Computed values

When PtNO2F6 (Cmmm) (at 8 GPa) is calculated with rev-vdW-DF2, the density of states within about 0.2 eV of the Fermi level is 0.643 states/eV per atom, the spin polarisation near the Fermi level is -56.11 % and the largest spin moment on one atom is 0.421 μB.